Q: What does r2SCAN+rVV10 shifted to the HSE06 gap give for C10H10F6N2O4 (P21/c)?
A: The refractive index at long wavelengths is 1.57, the electronic permittivity is 2.47, the refractive index at 589 nm is 1.59, the birefringence at long wavelengths is 0.108, the birefringence at 589 nm is 0.118 and the Abbe number is 38.

Task: estimate the r2SCAN+U shifted to the HSE06 gap result for scheelite-type NaCeMo2O8 (I-4, no. 82).
Answer: refractive index at long wavelengths 2.03, electronic permittivity 4.12, refractive index at 589 nm 2.08, birefringence at long wavelengths 0.047, birefringence at 589 nm 0.048 and Abbe number 25

Task: estimate the r2SCAN+rVV10 shifted to the HSE06 gap result for C14H32MgN10O16 (P-1, no. 2).
Answer: refractive index at long wavelengths 1.68, electronic permittivity 2.84, refractive index at 589 nm 1.73, birefringence at long wavelengths 0.376, birefringence at 589 nm 0.450 and Abbe number 19

Q: What does r2SCAN shifted to the HSE06 gap give for Ag5Al2F12 (C2/m)?
A: The refractive index at long wavelengths is 1.79, the electronic permittivity is 3.22, the refractive index at 589 nm is 2.12, the birefringence at long wavelengths is 0.254, the birefringence at 589 nm is 0.866 and the onset of direct absorption at 1 per μm is 2.07 eV.

Task: estimate the r2SCAN shifted to the HSE06 gap result for Li2MnZrS4 (P2/m, no. 10).
Answer: refractive index at long wavelengths 2.64, electronic permittivity 6.97, refractive index at 589 nm 3.12, birefringence at long wavelengths 0.293, birefringence at 589 nm 0.764 and onset of direct absorption at 1 per μm 1.99 eV

Q: What does r2SCAN shifted to the HSE06 gap + spin-orbit coupling give for K6Po2Se (Immm, no. 71)?
A: The refractive index at long wavelengths is 1.97, the electronic permittivity is 3.86, the refractive index at 589 nm is 2.24, the birefringence at long wavelengths is 0.004, the birefringence at 589 nm is 0.059 and the onset of direct absorption at 1 per μm is 2.00 eV.

Q: What does r2SCAN+rVV10 shifted to the HSE06 gap give for C7H8ClNO (P21/c, no. 14)?
A: The refractive index at long wavelengths is 1.76, the electronic permittivity is 3.09, the refractive index at 589 nm is 1.81, the birefringence at long wavelengths is 0.290, the birefringence at 589 nm is 0.316 and the Abbe number is 19.

Q: What does r2SCAN+rVV10 shifted to the HSE06 gap give for Rb3Bi3ZrS8 (R-3m)?
A: The refractive index at long wavelengths is 2.63, the electronic permittivity is 6.93, the refractive index at 589 nm is 2.95, the birefringence at long wavelengths is 0.362, the birefringence at 589 nm is 0.596 and the onset of direct absorption at 1 per μm is 2.79 eV.